First-principles data

formula & symmetry & method & 4p orbital population per Ge atom (occupied states) & DOS-weighted average of E − E$_{F}$ over occupied Ge 4p states [eV] & 2p orbital population per N atom (occupied states) & DOS-weighted average of E − E$_{F}$ over occupied N 2p states [eV] \\
\hline
Ca$_{2}$LaGeN & P4/mmm, No. 123 & r²SCAN & 3.8 & -1.38 & 4.5 & -2.64 \\